r2SCAN run on LaRh4Cu [P-6m2] finished: L* = 84, redness (a*) = 0.00, b* (CIELAB color) = 3, chroma C* = 3
r2SCAN run on (101) Hf2Pd surface [I4/mmm], outermost layer a half layer of Pd, subsurface Hf finished: surface relaxation Δz of the outer Pd atoms (relative to the slab center, outward positive) = -0.20 Å
r²SCAN+rVV10 run on Tl5AuBr8 [I-4] finished: volume = 33 Å3/atom
r²SCAN+U run on Zn2NiSbO6 [P2_1/m] finished: maximum spin moment within an atomic sphere = 1.17 Bohr magnetons, energy of the most stable non-altermagnetic spin configuration with respect to the most stable altermagnetic one = -18 meV per magnetic atom
r2SCAN run on Na4P2S6 [C2/m] finished: ε_∞ = 3.71, lattice contribution to the permittivity ε_latt = 2.87, index of refraction = 1.93, birefringence = 0.125, below-gap reflectance = 0.100, electronic polarizability volume = 30.9 Å³ per formula unit
HSE06 run on rock-salt ScN, biaxial ε_∥ = -3%, (110) plane finished: wavenumber of the lowest-lying optical phonon at the Brillouin zone centre (negative if imaginary) = 309.9 1/cm
r2SCAN run on Ru2Cu7Al3 [I-4m2], biaxial ε_∥ = +3%, (001) plane finished: calculated band gap = 0.0 eV
r2SCAN run on PuAgCd [P-6m2] finished: NN Ag–Cd separation = 2.94 Å, first-neighbor distance r(Pu–Pu) = 3.00 Å
r2SCAN run on YGe in contact with AlGaN2 (10-10) finished: interfacial energy = 0.93 J/m2
PET-OMat-S (machine-learned potential) run on Sc3Fe8Ga [Cm], substitutional Co impurity at the Fe site (Co_Fe) (site 1 of 4), substituted fraction x = 1/24 finished: substitution energy E_sub = -0.1 eV
optB88-vdW run on Bi2SeTe2 [C2/m] finished: volume = 35 Å3/atom
MS2 run on Cd3Se2Te [P3m1] (remark: doubtful: it includes the strain energy of another functional's geometry) finished: formation energy = -0.5 eV per atom
r2SCAN run on Y2GaP [Cmcm] finished: L* = 69, redness (a*) = -1, b* (CIELAB color) = 0.00, chroma C* = 1
r2SCAN run on Y2Ge2O7 [P-1] finished: bulk modulus = 108 GPa
r2SCAN run on (110) NbPd3Zn2 surface [P4/mmm], 6.0 Å thick layer finished: calculated band gap = 0.0 eV
PBEsol run on BeCdO2 [I-42d], at 12 GPa finished: wavenumber of the lowest-lying optical phonon at the Brillouin zone centre (negative if imaginary) = 121.5 1/cm, one-third of the trace of the high-frequency dielectric tensor = 4.678, long-wavelength refractive index n_∞ averaged over polarisation directions = 2.163, birefringence n_∥ − n_⊥ relative to the optic axis = 0.000
LDA run on ScSnO2 [R-3m] finished: formation energy = -2.8 eV per atom
r2SCAN run on Ca6Mg2O [Fm-3m] finished: ħω_ph at 50% of cumulative ρ(77 K) = 12 meV
HSE06 run on 2H-MoTe2 [P6_3/mmc], Te vacancy (V_Te) finished: emission FWHM at 300 K for hole capture in charge state -1 = 0.17 eV
HSE06 run on IrPtGe4 [P4/mmm] finished: wavenumber of the lowest-lying optical phonon at the Brillouin zone centre (negative if imaginary) = 97.07 1/cm
HSE06 with spin–orbit coupling run on Cu2ZnSnTeSe3 [Cm], conduction-band electrons finished: S at carrier concentration 1e+18 cm⁻³ and T = 300 K = -230 uV/K, S at carrier concentration 1e+19 cm⁻³ and T = 300 K = -112 uV/K, S at carrier concentration 1e+20 cm⁻³ and T = 300 K = -47 uV/K
HSE06 run on K2Fe(CO3)(PO4) [P2_1/m] finished: largest absolute integrated magnetization in any Fe atomic sphere = 4.03 Bohr magnetons
r²SCAN with spin–orbit coupling run on Cu2HgGeSe2S2 [C2], conduction-band electrons (remark: The undoped crystal's own electrons and holes change the coefficient by 10 μV/K or more up to 10¹⁸ per cm³ at 300 K, up to 10¹⁹ at 600 K and up to 10¹⁹ at 900 K, and the second set's often at heavier doping and lower temperature too. Those values hang on the gap, and on giving electrons and holes the same relaxation time. r2SCAN usually makes a gap too narrow. HSE06 gives these bands a gap of 0.74 eV) finished: peak relaxation-time-normalized power factor at 300 K with S at least 100 μV K⁻¹ in absolute value = 0.62 ×10¹⁰ W/(m K² s), peak relaxation-time-normalized power factor at 600 K with S at least 100 μV K⁻¹ in absolute value = 2.4 ×10¹⁰ W/(m K² s)
r²SCAN+U run on CaMnP4O12 [C2/c], at a temperature of 300 K finished: third-order force as a percentage of the second-order force for classical thermal displacements = 13, % of heat-carrying phonon scattering from 4ph processes = 33
r2SCAN run on cotunnite-type ThS2 finished: formation energy = -2.3 eV per atom [observed: formation enthalpy -149.3 kcal/mol, or -2.158 eV/atom (298 K, emf)]
HSE06 run on Ac2Zr2O7 [Fd-3m] finished: calculated smallest valence-to-conduction band separation at the same k-point = 5.74 eV, calculated energy gap including spin-orbit interaction = 5.56 eV, calculated minimum vertical band gap in the presence of SOC = 5.56 eV
MEAM (force field) run on L10 VPt, biaxial ε_∥ = +1%, (001) plane finished: wavenumber of the lowest-lying optical phonon at the Brillouin zone centre (negative if imaginary) = 285.3 1/cm
r²SCAN with spin-orbit coupling, self-consistent run on CeY2Fe9 [R-3m] finished: self-consistent r2SCAN magnetocrystalline anisotropy constant K = -0.80 MJ/m³, magnetocrystalline anisotropy energy (MAE) per magnetic atom from self-consistent r²SCAN calculations = -0.095 meV
r2SCAN run on Sr2Pd3Ga5 [Ibam] finished: ε_1 at 633 nm = -11, dielectric loss factor ε″ at 633 nm wavelength = 12
HSE06 run on LaAu [Cmcm], keeping the LaNi lattice finished: calculated band gap = 0.0 eV
SCAN run on Ba6In2ON [Fm-3m] finished: volume = 34 Å3/atom
r2SCAN run on Sc2IrGa8 [P4/mmm] finished: volume = 17 Å3/atom